Simulation summary

Crystal	Space group	Theory	Result
TiCu4Sn	F-43m	r2SCAN meta-GGA	V_zz at the Ti nucleus 0.00 ×10²¹ V/m²; V_zz at the Cu nucleus -4.98 ×10²¹ V/m²; EFG asymmetry (Cu) 0.00; unsigned quadrupole coupling constant (QCC) of Cu 26.5 MHz; frequency of the uppermost Cu NQR line 13.3 MHz; V_zz at the Sn nucleus 0.00 ×10²¹ V/m²
BiAu2Ca	Amm2, orthorhombic	r2SCAN meta-GGA	V_zz at the Ca nucleus -1.02 ×10²¹ V/m²; EFG asymmetry (Ca) 0.32; unsigned quadrupole coupling constant (QCC) of Ca 1.00 MHz; frequency of the uppermost Ca NQR line 0.213 MHz; V_zz at the Bi nucleus -19.4 ×10²¹ V/m²; EFG asymmetry (Bi) 0.92
HfCuCsSe2S	Cmcm, orthorhombic	r²SCAN+rVV10	V_zz at the Cs nucleus 9.67 ×10²¹ V/m²; EFG asymmetry (Cs) 0.41; unsigned quadrupole coupling constant (QCC) of Cs 0.802 MHz; frequency of the uppermost Cs NQR line 0.169 MHz; V_zz at the Cu nucleus 2.09 ×10²¹ V/m²; EFG asymmetry (Cu) 0.58
Y4Mo2Si3C3	C2/c	r2SCAN meta-GGA	V_zz at the Mo nucleus 3.65 ×10²¹ V/m²; EFG asymmetry (Mo) 0.88; unsigned quadrupole coupling constant (QCC) of Mo 1.94 MHz; frequency of the uppermost Mo NQR line 0.523 MHz
IrRuSrAs2	I-4m2, tetragonal	r2SCAN meta-GGA	V_zz at the As nucleus 4.67 ×10²¹ V/m²; EFG asymmetry (As) 0.58; unsigned quadrupole coupling constant (QCC) of As 35.1 MHz; frequency of the uppermost As NQR line 18.5 MHz
Zr2AgNaF11	P-1, triclinic	r2SCAN meta-GGA	V_zz at the Zr nucleus 8.09 ×10²¹ V/m²; EFG asymmetry (Zr) 0.37; unsigned quadrupole coupling constant (QCC) of Zr 34.4 MHz; frequency of the uppermost Zr NQR line 10.1 MHz
InAuCe	P-62m, hexagonal	r2SCAN meta-GGA	V_zz at the In nucleus 5.76 ×10²¹ V/m²; unsigned quadrupole coupling constant (QCC) of In 108 MHz; frequency of the uppermost In NQR line 17.9 MHz
In6RhCa2	P-3m1, trigonal	r2SCAN meta-GGA	V_zz at the In nucleus -7.28 ×10²¹ V/m²; EFG asymmetry (In) 0.13; unsigned quadrupole coupling constant (QCC) of In 136 MHz; frequency of the uppermost In NQR line 22.6 MHz